Calculated properties

With r2SCAN meta-GGA, we obtain for YPd2In2 in P4/nmm a real part ε1 of the complex permittivity for 633 nm light of -6.8 and an optical dielectric constant (imaginary part, 633 nm) of 9.1.

Calculations on Y3Cu8Zn in R3m with r2SCAN meta-GGA yield a cell volume per atom of 15.8 A^3/atom.

With r2SCAN meta-GGA, we obtain for Y4ScIn3 in R-3m a magnetic moment of 0.00 μ_B/atom.

Calculations on Zr2Ga2Al in Fdd2 with r2SCAN meta-GGA yield an average atomic basin volume of zirconium from Bader analysis of 16.3 Å3, an average atomic basin volume of gallium from Bader analysis of 21.7 Å3 and an average atomic basin volume of aluminum from Bader analysis of 14.3 Å3.

Calculations on Zr3Te2 in I4/mmm with HSE06 hybrid DFT yield a calculated energy gap of 0.00 eV.

Calculations on perovskite YTiO3 with PBE+D3 yield an isotropic shear modulus of 82.1 GPa, a Young's modulus of a randomly oriented polycrystal of 216 GPa, a Poisson's ratio (polycrystalline average) of 0.313, an elastic tensor component C11 of 324 GPa, an elastic tensor component C12 of 144 GPa and an elastic tensor component C13 of 161 GPa.

Calculations on In0.5Al0.5As/AlAs on AlAs(110) with HSE06 + spin-orbit coupling yield a valence band offset ΔEv (positive if lower in AlAs) of 0.523 eV and a calculated bandgap of AlAs of 1.99 eV.

With HSE06 + spin-orbit coupling, we obtain for valence-band holes in Ba2CaGa2As4 in C2/m a Seebeck coefficient at 600 K and a carrier concentration of 1e+18 cm⁻³ of 224 uV/K, a Seebeck coefficient at 600 K and a carrier concentration of 1e+19 cm⁻³ of 457 uV/K, a Seebeck coefficient at 600 K and a carrier concentration of 1e+20 cm⁻³ of 272 uV/K and a Seebeck coefficient at 600 K and a carrier concentration of 1e+21 cm⁻³ of 92 uV/K.